1. chalcopyrite AlAgSe2: PBEsol conventional cell volume (Z = 4) 385.2 Å³
2. orthorhombic BSc3N4 (Imm2, #44): r2SCAN conventional cell volume 198.6 Å³, number of formula units Z 2
3. monoclinic GaCd3In2Zn2Sr2 (C2, #5): r2SCAN conventional cell volume (Z = 2) 488.9 Å³
4. Ba2SrRu3O9 (P4/mmm): MACE-MPA-0 (machine-learned potential) conventional cell volume (15 atoms) 197.1 Å³, volume per atom 13.14 Å³
5. monoclinic GdB3O6 (C2/c, #15): r2SCAN conventional cell volume 392.0 Å³, number of atoms in the cell 40
6. monoclinic CaSr2B2Se6 (C2/m, #12): N12 conventional cell volume (22 atoms) 561.7 Å³
7. monoclinic Ga2O3: HSE06+D3 conventional cell volume (Z = 4) 206.6 Å³
8. orthorhombic Ga2MnSrO6 (Pnma, #62): r2SCAN+U conventional cell volume 513.2 Å³, number of atoms in the cell 40
9. demicheleite-(Cl) (BiSCl) (Pnma, #62): LDA conventional cell volume 284.4 Å³, number of formula units Z 4
10. orthorhombic SnZr2Ba3O9 (Cmmm, #65): rigid-ion Morse (force field) conventional cell volume (30 atoms) 436.0 Å³
11. orthorhombic PtNiCa (Imma, #74): r2SCAN conventional cell volume 201.4 Å³, number of atoms in the cell 12, volume per atom 16.78 Å³
12. Al5P2Sb3 (R3m): r2SCAN conventional cell volume (hexagonal axes) 770.5 Å³, number of formula units Z 3, volume per atom 25.68 Å³